DFT results

When C$_2$H$_7$O$_8$P$_2$Yb (space group P$\bar{1}$, No. 2) is calculated with r2SCAN+rVV10, the effective hole mass along a direction 8° from the a axis is 3.0 m_e, the hole band mass in a direction inclined at 6° to [001] is 3.8 m_e and the hole effective mass m$_h$* at 6° from the b* axis is 28 m_e.
When CrCl3·6H2O (space group C2/c) is calculated with r2SCAN+U+rVV10, the formation enthalpy is -1.2 eV/atom. Experimentally, it has a formation enthalpy of -2430 kJ/mol for CrCl3(H2O)6, or -1.145 eV/atom ([Cr(H2O)4Cl2]Cl·2H2O isomer, 298 K).
When Li$_2$Mo$_2$O$_{11}$Se$_2$ (space group Pmn2$_1$, No. 31) is calculated with DFT (PBE), the formation enthalpy is -1.6 eV/atom.
When Pd$_4$NiCu$_5$Rh$_2$ (space group I4mm, No. 107) is calculated with PET-OMat-S (machine-learned potential), the polycrystalline shear wave velocity is 2.282 km/s and the Debye temperature from elastic constants is 321.7 K.